According to r2SCAN+D3(BJ)-ATM, Sb3AsO4F4 [P1] has a unit cell volume (12 atoms) of 205.6 Å³.